{"formula": "Cd3 S2 Se4 Zn3", "sg": "#156", "case": "-1.6% uniaxial strain along [1-100]", "xc": "PET-OMat-S (machine-learned potential)", "frequency of the lowest Γ-point optical mode (negative values denote imaginary frequencies) [cm⁻¹]": 25.75}
{"formula": "Au1 Na1 Rb1 Sb1", "sg": "#40", "xc": "r²SCAN+D4", "frequency of the lowest Γ-point optical mode (negative values denote imaginary frequencies) [cm⁻¹]": 34.78}
{"formula": "As2 O2 S1", "sg": "#15", "xc": "r2SCAN meta-GGA", "remark": "doubtful: it relaxed to a cell whose proportions differ from the given one's by over 8%", "frequency of the lowest Γ-point optical mode (negative values denote imaginary frequencies) [cm⁻¹]": 49.01, "mean clamped-ion dielectric constant": 4.642, "long-wavelength index of refraction (isotropic average)": 2.155}
{"formula": "B3 C1 Hf4", "sg": "#221", "xc": "DFT (PBEsol)", "frequency of the lowest Γ-point optical mode (negative values denote imaginary frequencies) [cm⁻¹]": 129.8, "electron-phonon coupling constant λ": 0.346, "electron mean free path at 300 K [nm]": 11.20}
{"formula": "1T-molybdenum ditelluride", "sg": "#164", "xc": "r²SCAN+rVV10", "frequency of the lowest Γ-point optical mode (negative values denote imaginary frequencies) [cm⁻¹]": 114.3}
{"formula": "W2GeSi3", "sg": "P4mm", "xc": "DFT (PBEsol)", "frequency of the lowest Γ-point optical mode (negative values denote imaginary frequencies) [cm⁻¹]": 132.1, "300 K lattice-scattering resistivity in the basal plane [μΩ cm]": 16.49, "300 K lattice-scattering resistivity along c [μΩ cm]": 10.34, "electron-phonon coupling constant λ": 0.106, "electron mean free path at 300 K [nm]": 33.69}
{"formula": "ordered Cd0.4Hg0.6Te", "sg": "#160", "case": "-2% biaxial strain in the (0001) plane", "xc": "Stillinger-Weber (force field)", "frequency of the lowest Γ-point optical mode (negative values denote imaginary frequencies) [cm⁻¹]": 23.51}
{"formula": "HfV6Sn6", "sg": "P6/mmm", "xc": "DFT (PBEsol)", "frequency of the lowest Γ-point optical mode (negative values denote imaginary frequencies) [cm⁻¹]": 69.68}
{"formula": "Cr1 F6 Pb1", "sg": "#166", "xc": "DFT (PBEsol)", "frequency of the lowest Γ-point optical mode (negative values denote imaginary frequencies) [cm⁻¹]": -41.92}
{"formula": "BeCd2S3", "sg": "P-3m1", "xc": "r2SCAN meta-GGA", "frequency of the lowest Γ-point optical mode (negative values denote imaginary frequencies) [cm⁻¹]": -243.6, "mean clamped-ion dielectric constant": 8.085, "long-wavelength index of refraction (isotropic average)": 2.843}
{"formula": "Nb4 Ta3", "sg": "#139", "case": "+1.5% biaxial strain in the (110) plane", "xc": "r2SCAN meta-GGA", "frequency of the lowest Γ-point optical mode (negative values denote imaginary frequencies) [cm⁻¹]": 27.51}
{"formula": "ordered Ba0.5Ca0.5WO4", "sg": "#119", "xc": "PET-OMAD-S (machine-learned potential)", "frequency of the lowest Γ-point optical mode (negative values denote imaginary frequencies) [cm⁻¹]": -47.22}
{"formula": "F4 O4 P3 Sb1", "sg": "#1", "case": "on the lattice of SbAs3O4F4", "xc": "rVV10", "frequency of the lowest Γ-point optical mode (negative values denote imaginary frequencies) [cm⁻¹]": 44.45}
{"formula": "As2 Mg1 O6", "sg": "#162", "xc": "DFT (PBEsol)", "frequency of the lowest Γ-point optical mode (negative values denote imaginary frequencies) [cm⁻¹]": 190.7, "mean clamped-ion dielectric constant": 3.730, "isotropic average of the lattice thermal conductivity tensor at 300 K [W m⁻¹ K⁻¹]": 17.05, "κL (⊥ c, 300 K) [W m⁻¹ K⁻¹]": 21.61, "c-axis lattice thermal conductivity at 300 K [W m⁻¹ K⁻¹]": 7.932, "mean phonon thermal conductivity κph at 300 K, excluding phonon-isotope scattering [W m⁻¹ K⁻¹]": 17.18}
{"formula": "Hf3 Sc2 Zn1", "sg": "#123", "xc": "r2SCAN meta-GGA", "frequency of the lowest Γ-point optical mode (negative values denote imaginary frequencies) [cm⁻¹]": 57.34}
{"formula": "Nb2AuC", "sg": "R-3m", "case": "+1.5% biaxial strain in the (10-10) plane, other dimensions held", "xc": "HSE06 hybrid DFT", "frequency of the lowest Γ-point optical mode (negative values denote imaginary frequencies) [cm⁻¹]": 68.99}
{"formula": "cubic tin telluride", "case": "-2.25% uniaxial strain along [001], other dimensions held", "xc": "DFT-LDA", "frequency of the lowest Γ-point optical mode (negative values denote imaginary frequencies) [cm⁻¹]": 31.20}
{"formula": "Cl2 H1 Na3", "sg": "#164", "xc": "GAM", "frequency of the lowest Γ-point optical mode (negative values denote imaginary frequencies) [cm⁻¹]": 67.58, "mean clamped-ion dielectric constant": 2.530, "long-wavelength index of refraction (isotropic average)": 1.591, "linear birefringence (e-ray index minus o-ray index)": -0.023}
{"formula": "Sn2O3", "sg": "C2/m", "case": "+1% biaxial strain in the (001) plane", "xc": "HSE06+D3(BJ)", "frequency of the lowest Γ-point optical mode (negative values denote imaginary frequencies) [cm⁻¹]": 70.98}
{"formula": "Al6 Ca1 Pd1", "sg": "#123", "xc": "MACE-MPA-0 (machine-learned potential)", "frequency of the lowest Γ-point optical mode (negative values denote imaginary frequencies) [cm⁻¹]": 94.30}
{"formula": "aluminum monoxycarbide", "sg": "#166", "case": "+2.25% biaxial strain in the (10-10) plane", "xc": "r2SCAN meta-GGA", "frequency of the lowest Γ-point optical mode (negative values denote imaginary frequencies) [cm⁻¹]": 144.9, "isotropic average of the lattice thermal conductivity tensor at 300 K [W m⁻¹ K⁻¹]": 9.309, "κL (⊥ c, 300 K) [W m⁻¹ K⁻¹]": 10.10, "c-axis lattice thermal conductivity at 300 K [W m⁻¹ K⁻¹]": 7.735, "mean phonon thermal conductivity κph at 300 K, excluding phonon-isotope scattering [W m⁻¹ K⁻¹]": 9.317}
{"formula": "C1 V2", "sg": "#164", "case": "-1.2% uniaxial strain along [11-20]", "xc": "HISS", "frequency of the lowest Γ-point optical mode (negative values denote imaginary frequencies) [cm⁻¹]": 209.0}
{"formula": "Al1 In2 N2 P1", "sg": "#156", "xc": "MACE-MPA-0 (machine-learned potential)", "frequency of the lowest Γ-point optical mode (negative values denote imaginary frequencies) [cm⁻¹]": 52.35}
{"formula": "ordered W1.5Mo0.5Rh", "sg": "#42", "xc": "DFT (PBEsol)", "frequency of the lowest Γ-point optical mode (negative values denote imaginary frequencies) [cm⁻¹]": 45.67}